{"formula": "RbBaBi intermetallic", "sg": "P6₃/mmc, #194", "xc": "optB88-vdW", "cell volume (6 atoms) [Å³]": 249.6}
{"formula": "ScAuIn₅ intermetallic", "sg": "P4/mmm, #123", "xc": "r²SCAN+D3(BJ)-ATM", "cell volume [Å³]": 161.4, "number of formula units Z": 1, "volume per atom [Å³]": 23.06}
{"formula": "Hf₃GaO (hafnium gallium oxide)", "sg": "Cmcm, #63", "xc": "DFT (PBEsol)", "cell volume (20 atoms) [Å³]": 318.6}
{"formula": "Ca₂MgSn₈ intermetallic", "sg": "P4/mmm, #123", "xc": "r2SCAN meta-GGA", "cell volume [Å³]": 297.2, "number of atoms in the cell": 11}
{"formula": "Mg2RuF6", "sg": "P42/mnm", "xc": "r2SCAN meta-GGA", "cell volume [Å³]": 206.3, "number of atoms in the cell": 18, "volume per atom [Å³]": 11.46}
{"formula": "ScPt₈P₂ (scandium platinum phosphide)", "sg": "C2/m, #12", "xc": "r2SCAN meta-GGA", "cell volume (Z = 2) [Å³]": 353.3}
{"formula": "anatase-type SnO₂", "xc": "HSE06 hybrid DFT", "cell volume (Z = 4) [Å³]": 162.3}
{"formula": "MoTi₃C₃N", "sg": "Amm2, #38", "xc": "r2SCAN meta-GGA", "cell volume [Å³]": 160.0, "number of atoms in the cell": 16, "volume per atom [Å³]": 10.00}